Calculated properties

When Na3LiSn2O6 (P1) is calculated with GGA-PBEsol, the unit cell volume (12 atoms) is 168.7 Å³. When Y2AgSi (Amm2) is calculated with MS-PBEl, the unit cell volume (Z = 2) is 191.9 Å³. When Co₃Au (Pm3̄m) is calculated with PET-OMat-S (machine-learned potential), the unit cell volume is 50.64 Å³, the number of atoms in the cell is 4 and the volume per atom is 12.66 Å³. We ran r²SCAN on AlTaO₄ (P1) and found that its unit cell volume (Z = 4) is 299.2 Å³. When MgW₂C₃ (C2/m) is calculated with r²SCAN, the unit cell volume is 249.8 Å³, the number of formula units Z is 4 and the volume per atom is 10.41 Å³. We ran HSE on Mg2InAsN4 (Pmn21) and found that its unit cell volume (16 atoms) is 203.2 Å³. We ran MACE-MPA-0 (machine-learned potential) on LaScO₃ (P3m1) and found that its unit cell volume is 71.29 Å³ and its number of atoms in the cell is 5. When NdRh₂P₂ (P4/nmm) is calculated with GGA-PBEsol, the unit cell volume is 159.4 Å³ and the number of formula units Z is 2. When GdYGe₂ (Amm2) is calculated with PET-OMat-S (machine-learned potential), the unit cell volume is 187.7 Å³ and the number of atoms in the cell is 8. When YAgZnGa₂ (I4̄m2) is calculated with r²SCAN, the unit cell volume (10 atoms) is 187.7 Å³. When Zr₄C₂AsSe (P6̄m2) is calculated with GGA-PBEsol, the unit cell volume (8 atoms) is 127.9 Å³. We ran GGA-PBE on Zn3Pb (Pm-3m) and found that its unit cell volume is 81.96 Å³ and its number of atoms in the cell is 4. We ran r²SCAN on Sc₄ZrO (C2/c) and found that its unit cell volume (24 atoms) is 477.4 Å³. When W₂Ru₅Cu (Amm2) is calculated with MACE-MPA-0 (machine-learned potential), the unit cell volume (Z = 2) is 226.7 Å³. When HfGeSi2O8 (I-4) is calculated with SevenNet-0 (machine-learned potential), the unit cell volume (24 atoms) is 227.1 Å³ and the volume per atom is 9.461 Å³. We ran GGA-PBEsol on α-Mg₂C₃ and found that its unit cell volume (10 atoms) is 124.9 Å³ and its volume per atom is 12.49 Å³.